crystal  symmetry  method  remark  result
NiCu  C2/m  PBE  -  total spin moment 0.19 μB per formula unit
tetragonal BiIn2P  I-42d, #122  r²SCAN+rVV10  -  magnetic moment 0.00 μB/formula unit
rhombohedral Br6KOs  R-3m, #166  r²SCAN+rVV10  -  total magnetic moment 0.00 μB/formula unit
trigonal Ge2Pd3Pt2V3  P3m1, #156  r2SCAN  another spin order may be lower  net moment 7.18 μB/formula unit
monoclinic ScTe4Zr2  C2/m, #12  r²SCAN+rVV10  -  total spin moment 0.00 μB/formula unit
monoclinic Cr2NiSe4  C2/m, #12  r²SCAN+rVV10  -  magnetic moment 0.00 μB per formula unit
tetragonal Co8GeN  P-42m, #111  LDA  another spin order may be lower  total magnetic moment per formula unit 9.02 μB
β-cristobalite O2Si  I-42d, #122  HSE06  -  magnetic moment 0.00 μB/formula unit
tetragonal C4La5Ni4  I-4m2, #119  r2SCAN  -  magnetic moment 0.00 μB per formula unit
2H-LiNbS2  -  r²SCAN+D3  -  net moment 0.00 μB/formula unit
cubic Cl6TcTl2  Fm-3m, #225  r²SCAN+rVV10  -  net magnetic moment 0.00 μB/formula unit
cubic Pd7V  Fm-3m, #225  HISS  another spin order may be lower  total magnetic moment 1.34 μB/formula unit